YZrRu₂ intermetallic (Fm3̄m) was studied in r2SCAN meta-GGA, where its DOS at EF equals 0.40 per eV per atom.